compound & space group & theory & result \\
\hline
holmium manganese arsenide (Ho14Mn3As12) & R3 & DFT (PBE) & conventional cell volume (hexagonal axes, Z = 3) 1934 Å³; volume per atom 22.23 Å³ \\
Na3SiTe3 & P2_1/c & r2SCAN+rVV10 & unit cell volume 850.6 Å³; number of formula units Z 4 \\
1T-cobalt ditelluride & - & vdW-DF-C09 & unit cell volume 67.06 Å³; number of atoms in the cell 3 \\
LuAuSn & P63mc & DFT (PBEsol) & cell volume 132.0 Å³; number of atoms in the cell 6 \\
V3Cu3Sn2 intermetallic & P-6m2 & DFT (PBE) & conventional cell volume 122.6 Å³; number of formula units Z 1 \\
Rb5KBi2 & P-6m2 & r2SCAN+rVV10 & unit cell volume 392.6 Å³; number of atoms in the cell 8; volume per atom 49.08 Å³ \\
Sm9Ga4 intermetallic & I4/m & DFT (r2SCAN) & volume of the conventional unit cell (26 atoms) 723.1 Å³; volume per atom 27.81 Å³ \\
ThPd2In & P63/mmc & DFT (r2SCAN) & cell volume V 171.5 Å³; number of atoms in the cell 8 \\
MgCr2O4 & Fd-3m & DFT (r2SCAN) & unit cell volume (56 atoms) 578.5 Å³; volume per atom 10.33 Å³ \\
niobium vanadium antimonide (Nb3V8Sb) & P3m1 & DFT (r2SCAN) & cell volume 181.4 Å³; number of formula units Z 1 \\
Ba2Zn2Ga2Cr7Sn2O22 & P-3m1 & r2SCAN+U & volume of the unit cell (37 atoms) 426.2 Å³ \\
CoRh2CuAl8 intermetallic & Cmmm & DFT (PBEsol) & conventional cell volume (24 atoms) 387.2 Å³; volume per atom 16.13 Å³ \\
fergusonite samarium orthoniobate & - & HSEsol & volume of the unit cell 300.2 Å³; number of formula units Z 4; volume per atom 12.51 Å³ \\
CoCuAl2 intermetallic & Cmme & DFT (PBEsol) & conventional cell volume (Z = 4) 195.1 Å³; volume per atom 12.19 Å³ \\
CuAu-type In0.5Ga0.5As & - & DFT (PBEsol) & unit cell volume 101.5 Å³; number of atoms in the cell 4 \\
titanium vanadium carbide (TiVC) & I-42d & DFT (PBEsol) & cell volume V (Z = 8) 284.0 Å³ \\